Computed values

crystal	space group	functional	remark	energy of mixing ΔE_mix (reference states: Ba2MgInGe2 and Ba2MgInSi2, both in space group Pmm2) [meV per atom]
Ba4Mg2In2SiGe3	Fmm2	revPBE+D3(BJ)	doubtful: it includes the strain energy of another functional's geometry	0.919